First-principles data

According to r2SCAN+U, Li₃V₂O₅ (P-1, triclinic) has a calculated density of 3.91 g/cm^3 and a formation energy with respect to competing phases of 30 meV per atom.
At the r2SCAN+rVV10 level, Mg2V3O6 (C2/m) shows a calculated density of 4.59 g/cm^3, a formation energy with respect to competing phases of 36 meV per atom and an E_coh of 5.95 eV per atom.
According to r2SCAN, IrIn₄ (Im-3m, cubic) has a calculated density of 8.89 g/cm^3, a formation energy with respect to competing phases of 129 meV per atom, an E_coh of 3.44 eV per atom and a total DOS at the Fermi energy of 0.83 per eV per atom.
At the r2SCAN level, Sr₄NiGe₃O₁₂ (C2/m, monoclinic) (spin polarisation off) shows a calculated density of 5.90 g/cm^3 and an E_coh of 5.21 eV per atom.